* amorphous Zn79Sn21 oxide: r2SCAN+rVV10 (remark: a learned potential made the glass) phonon heat capacity Cv(100 K) in the harmonic approximation 0.213 kJ/(kg K), phonon heat capacity Cv(150 K) in the harmonic approximation 0.304 kJ/(kg K), phonon heat capacity Cv(200 K) in the harmonic approximation 0.372 kJ/(kg K), phonon heat capacity Cv(250 K) in the harmonic approximation 0.421 kJ/(kg K), phonon heat capacity Cv(300 K) in the harmonic approximation 0.456 kJ/(kg K), phonon heat capacity Cv(400 K) in the harmonic approximation 0.500 kJ/(kg K)
* LaVO4 (I41/a), started as I41/a: PET-OMAD-S (machine-learned potential) lowest Γ-point phonon frequency excluding acoustic modes (imaginary reported as negative) 49.51 cm-1
* Cd2SiO4 (Fddd): r2SCAN per-axis rms displacement of Cd atoms from equilibrium at 0 K 0.038 Å, per-axis rms displacement of Si atoms from equilibrium at 0 K 0.041 Å, per-axis rms displacement of O atoms from equilibrium at 0 K 0.058 Å
* Nb2W2S7Se (P3m1), Sb substituting for S (site 7 of 7), 14.3% Sb: rev-vdW-DF2 electronic density of states near the Fermi level (within about 0.4 eV) 0.325 states/eV per atom
* MgLiP (P4/nmm): RPA@r2SCAN E_form -0.8 eV/atom
* Pt5 Ru1 Ti2 (#55): r2SCAN DOS at the Fermi level 0.56 per eV per atom
* ordered CdTe₀.₇₅S₀.₂₅ (#25), Sᵢ, at the defect's most favorable μ limit: r2SCAN+rVV10 with HSE06 band edges formation energy in the +1 charge state with the Fermi level at the valence band maximum 1.44 eV, formation energy in the 0 charge state with the Fermi level at the valence band maximum 1.42 eV, formation energy in the -1 charge state with the Fermi level at the valence band maximum 3.44 eV, formation energy in the -2 charge state with the Fermi level at the valence band maximum 4.59 eV
* VSnO2 (R-3m): r2SCAN+rVV10 E_form -1.9 eV/atom
* Ba3LaS4 (P2/c): r2SCAN+rVV10 root mean square displacement (RMSD) of Ba along the crystallographic a axis at 298 K 0.097 Å, √⟨u_b²⟩ of Ba at 298 K 0.095 Å, rms displacement of Ba along c at 298 K 0.098 Å, root mean square displacement (RMSD) of La along the crystallographic a axis at 298 K 0.092 Å, √⟨u_b²⟩ of La at 298 K 0.089 Å, rms displacement of La along c at 298 K 0.091 Å
* Br6 C6 (#14), fixed C₆I₆ cell: HSE06+D3 theoretical minimum direct band gap 3.820 eV
* geikielite (MgTiO₃) (#148), under uniaxial strain of -3% in the [0001] direction: r2SCAN energy relative to the unstrained structure 7.628 meV per atom, uniaxial stress (+ tensile, − compressive) -7.620 GPa
* Ag2 Ge1 K2 S4 (#70): r2SCAN G-modulus 11 GPa, elastic modulus (E) 30 GPa
* Ba1 Ca2 Pt1 Sr1 (#123): r2SCAN ⟨V_Bader⟩(Ba) 37.3 Å3, ⟨V_Bader⟩(Sr) 59.5 Å3, ⟨V_Bader⟩(Ca) 25.7 Å3, ⟨V_Bader⟩(Pt) 58.8 Å3
* MnVF4 (Cmmm): r2SCAN+U and HSE06 electronic part of the relative permittivity (εel) 2.34, ε0 − ε∞ 3.17, refractive index 1.53, birefringence Δn 0.020, sub-bandgap reflectance 0.044, electronic polarizability 5.68 Å³ per formula unit
* Ba1 Mg2 P2 (#70): r2SCAN r2SCAN gap without SOC 1.30 eV
* Cu2 Ga1 Ni1 Sc4 (#166): r2SCAN Sc 3d electron count per atom (filled states) 1.9, band center ε_3d − EF of occupied Sc states -1.99 eV, Ni 3d electron count per atom (filled states) 8.9, band center ε_3d − EF of occupied Ni states -2.08 eV, Cu 3d electron count per atom (filled states) 9.7, band center ε_3d − EF of occupied Cu states -3.37 eV
* TiGaB (P-6m2): PBEsol a 3.520 Å, lattice parameter c 3.337 Å, ρ 5.953 g/cm³, average nearest-neighbor distance ⟨dNN⟩ 2.232 Å, shortest Ti–neighbor distance in the first coordination shell 2.630 Å, d_max from Ti to its first coordination shell 2.630 Å
* Zr4Pd7Ga6 (Im-3m): r2SCAN cell volume per atom 17 A^3/atom
* Ag1 Er1 O8 W2 (#12), for T = 600 K: r2SCAN κL 1.1 W m⁻¹ K⁻¹, monoisotopic lattice thermal conductivity 1.1 W m⁻¹ K⁻¹, phonon thermal conductivity for a grain size of 100 nm 1.0 W m⁻¹ K⁻¹, phononic thermal diffusivity 0.36 mm²/s, CV per unit volume 3.04 MJ/(m³ K), anharmonic phonon line width in % of frequency (heat-capacity-weighted average) 6.3
* WMo2S5Te (P3m1), -0.5% biaxial strain in the (0001) plane: r2SCAN+D3(BJ) lowest Γ-point phonon frequency excluding acoustic modes (imaginary reported as negative) 22.48 cm-1
* Sn5 Y1 (#59): r2SCAN total DOS at the Fermi energy calculated with SOC 0.45 per eV per atom
* 2H-AgCoO2 (P63/mmc), interstitial Co, in the growth that favours it most: r2SCAN with HSE06 band edges (remark: further charges may be stable) defect formation enthalpy with the Fermi energy at midgap 4.31 eV
* Cs2 Er2 Pu1 S6 (#12): r2SCAN+rVV10 E_form -2.1 eV/atom
* Ga1 H5 K2 (#123): PET-MAD-S 1.6+D3(BJ) (machine-learned potential) E_form -0.2 eV/atom
* Al3 Ni1 Ti2 (#166): PBEsol electronic density of states near the Fermi level (within about 0.2 eV) 1.067 states/eV per atom, Hill shear modulus 96.63 GPa, VRH Young's modulus 234.7 GPa, second-order elastic constant C11 264.4 GPa, second-order elastic constant C12 57.92 GPa, second-order elastic constant C13 79.50 GPa
* ordered In₀.₈Al₀.₂As₀.₆Sb₀.₄ (#160), (0001) plane strained biaxially by +1.5%: HSE06 theoretical E_gap 0.0 eV
* Ba1 Cu1 La1 Te3 (#62), (001) slab, terminated by Ba over Te: r2SCAN+rVV10 Δz of surface Ba (positive away from the slab center) -0.68 Å
* Cu2 Mg1 S1 Se3 Si1 (#8): r2SCAN (remark: signs depend on the cell's orientation) Pockels coefficient r53 0.10 pm/V, Pockels coefficient r11 -0.09 pm/V, Pockels coefficient r31 0.07 pm/V, Pockels coefficient r21 0.02 pm/V
* Ag1 Au2 Zn8 (#71): r2SCAN first-neighbor distance r(Au–Zn) 2.66 Å, first-neighbor distance r(Ag–Zn) 2.69 Å
* I4/m Ta₄N₅(001) deposited on P2₁3 RuSi(100): r2SCAN+rVV10 smallest cross-interface atomic separation 2.19 Å, interface dipole barrier -1.92 eV
* Co1 Ni1 O3 (#148): optB88-vdW magnetic moment per atom 0.2 μB/atom
* Ag1 P1 Pd5 (#123): revTPSS (remark: doubtful: it includes the strain energy of another functional's geometry) E_form -0.3 eV/atom